Calculations on Fe4Rh15Cu (No. 123) with r²SCAN yield a minimum Fe–Rh interatomic distance of 2.65 Å, a minimum Rh–Rh interatomic distance of 2.66 Å and a minimum Rh–Cu interatomic distance of 2.67 Å. With r²SCAN, we obtain for Sc6CuSb2 (P-62m) a minimum Sc–Cu interatomic distance of 2.69 Å and a minimum Sc–Sb interatomic distance of 2.99 Å. Calculations on CsBe2ScF8 (No. 148) with r²SCAN yield a minimum Be–F interatomic distance of 1.48 Å, a minimum Sc–F interatomic distance of 2.02 Å and a minimum Cs–F interatomic distance of 3.07 Å. Calculations on YSc4Ru5 (No. 123) with r²SCAN yield a minimum Sc–Ru interatomic distance of 2.77 Å and a minimum Y–Ru interatomic distance of 2.90 Å.